{"compound": "VNi2Cu", "space_group": "No. 123", "method": "DFT (r2SCAN)", "interband part of Im ε(ω) at a photon energy of 0.5 eV": 94, "interband part of Im ε(ω) at a photon energy of 0.75 eV": 60, "interband part of Im ε(ω) at a photon energy of 1 eV": 47, "interband part of Im ε(ω) at a photon energy of 1.25 eV": 37, "interband part of Im ε(ω) at a photon energy of 1.5 eV": 30, "interband part of Im ε(ω) at a photon energy of 2 eV": 23}
{"compound": "La2MgCu2", "space_group": "No. 127", "method": "DFT (r2SCAN)", "ω_p [eV]": 3.4, "rms Fermi velocity [×10⁶ m/s]": 0.34, "sum of the spin-up and spin-down DOS at the Fermi energy [per eV per atom]": 0.92, "total e–ph coupling constant": 0.75, "transport EPC parameter": 0.75, "phonon energy at 50% of the integrated transport EPC strength λ_tr [meV]": 8.8}